{"formula": "Ba3Sn2", "sg": "P4_32_12", "case": "start: r²SCAN", "xc": "G0W0@r2SCAN", "minimum direct G0W0 band gap (r2SCAN starting point) [eV]": 0.91, "G₀W₀/r²SCAN gap difference E_g(direct) − E_g(fundamental) [eV]": 0.13}